triclinic Ir4P5N3 [No. 1] | SevenNet-l3i5 (machine-learned potential) | unit cell volume 159.8 Å³ | number of atoms in the cell 12
hexagonal AlBeAsTe [No. 186] | r2SCAN | unit cell volume 182.9 Å³ | number of atoms in the cell 8
CrFeP [Pnma] | PBE | unit cell volume 135.6 Å³ | number of formula units Z 4
monoclinic AlInAu2S2Se2 [No. 5] | PBEsol | unit cell volume 380.5 Å³ | number of formula units Z 2
rhombohedral In5PSb4 [No. 160] | BLYP | unit cell volume (hexagonal axes) 1116 Å³ | number of formula units Z 3
IrCuAl2 [P63mc] | LDA | unit cell volume (Z = 2) 112.8 Å³
tetragonal TaBi2KO6 [No. 99] | PBE | unit cell volume (10 atoms) 152.7 Å³
Y3C2 [P-3m1] | r²SCAN+D4 | unit cell volume (Z = 1) 105.2 Å³ | volume per atom 21.05 Å³